Calculated properties

compound  space group  system  functional  result
tetragonal CrIrPt2  P4mm, tetragonal  -  r2SCAN  energy above hull 77 meV/atom; cohesive energy 5.73 eV/atom; states at Fermi level 0.76 per eV per atom; unenhanced Sommerfeld coefficient 7.16 mJ/(mol K²); density 18.28 g/cm³; formation energy with spin-orbit coupling -0.223 eV/atom
rhombohedral LaY2Ir9  R-3m, rhombohedral  -  r2SCAN  energy above hull 0.0 meV/atom; cohesive energy 6.99 eV/atom; states at Fermi level 0.97 per eV per atom; unenhanced Sommerfeld coefficient 27.6 mJ/(mol K²); density 15.88 g/cm³; formation energy with spin-orbit coupling -0.647 eV/atom
PtAl with 5/12 substitution of Al atoms by Ga  -  -  r2SCAN  volume change on forming from the elements -10.0 %; heat of formation -0.929 eV/atom; energy above competing phases 0.000065 eV/atom
tetragonal Hf2NbGe2  P4/mbm, tetragonal  -  PBEsol+DMFT  electronic heat capacity coefficient γ 5.035 mJ/(mol K²)
In2Ga2AlSb5  I-4m2  -  PET-OMAD-S (machine-learned potential)  lowest optical phonon at the zone centre (negative if imaginary) 36.67 cm⁻¹; mean linear thermal expansion coefficient at 300 K 1.799 10⁻⁶/K; mean Grüneisen parameter at 300 K 0.188; heat capacity at constant pressure at 300 K 238.0 J/(mol K); entropy at 298.15 K 411.5 J/(mol K)
orthorhombic Co5GaC2  Immm, orthorhombic  +0.5% isotropic strain within the (001) plane  PBEsol+DMFT  electronic heat capacity coefficient γ 26.112 mJ/(mol K²)
MgGa2GeN4  I-42m  -  r2SCAN  isochoric heat capacity (50 K) 12.0 J/(mol K); isochoric heat capacity (100 K) 45.6 J/(mol K); isochoric heat capacity (200 K) 100.8 J/(mol K); isochoric heat capacity (298 K) 137.6 J/(mol K); isochoric heat capacity (600 K) 179.2 J/(mol K); isochoric heat capacity (1000 K) 192.0 J/(mol K)
monoclinic RhTiS3  P2_1/m, monoclinic  -  PET-MAD, harmonic, on a structure that the potential relaxed and DFT didn't  ratio of the lowest phonon gap's upper edge to its lower (1 if there is no gap) by a learned potential 1.15; zero-point energy by a learned potential 43.5 meV per atom; vibrational entropy at 298 K by a learned potential 128.5 J/(mol K)